## Sc<sub>6</sub>Fe<sub>2</sub>Sn (Immm, no. 71)
r²SCAN results
sizes of spin moments (with spin-orbit coupling, Sc): 0.23 μB
net spin moment (with spin-orbit coupling): 1.46 μB per formula unit

## CsMgBiBr<sub>6</sub> (P312, no. 149)
HSE results
volume: 41.1 Å³/atom

## La<sub>2</sub>Pd<sub>4</sub>ZnSn<sub>3</sub> (P-4m2, no. 115)
r²SCAN results
field gradient Vzz (La): -2.33 ×10²¹ V/m²
field gradient's asymmetry (La): 0.34
quadrupole coupling size (La): 11.6 MHz
highest NQR line (La): 2.45 MHz
field gradient Vzz (Zn): 4.04 ×10²¹ V/m²
field gradient's asymmetry (Zn): 0.00

## Cs<sub>2</sub>K<sub>2</sub>TeO<sub>5</sub> (P4<sub>2</sub>/mnm, no. 136)
r²SCAN results
energy above hull: 0.0 meV/atom
cohesive energy: 3.56 eV/atom
density: 4.52 g/cm³
formation energy with spin-orbit coupling: -1.602 eV/atom

## AlB2-type TaB<sub>2</sub>(10-11) (P6/mmm, no. 191)
r²SCAN results
surface energy: 1.51 J/m2

## Co<sub>2</sub>FeGe (P4/mmm, no. 123)
r²SCAN results
interband ε2 (3 eV): 14
interband ε2 (5 eV): 8.1

## PtZnC<sub>4</sub>N<sub>4</sub> (P4<sub>2</sub>/mcm, no. 132)
GGA-PBEsol results
volume: 19.3 Å³/atom

## KPd<sub>2</sub>O<sub>3</sub> (R-3m, no. 166), valence-band holes
r2SCAN + spin-orbit coupling results
remark: The undoped crystal's own electrons and holes change the coefficient by 10 μV/K or more up to 10¹⁹ per cm³ at 600 K and up to 10²⁰ at 900 K, and the second set's often at heavier doping and lower temperature too. Those values hang on the gap, and on giving electrons and holes the same relaxation time. r2SCAN usually makes a gap too narrow. HSE06 gives these bands a gap of 1.71 eV
highest power factor over relaxation time (300 K): 6.5 ×10¹⁰ W/(m K² s)
highest power factor over relaxation time (600 K): 14 ×10¹⁰ W/(m K² s)
highest power factor over relaxation time (900 K): 24 ×10¹⁰ W/(m K² s)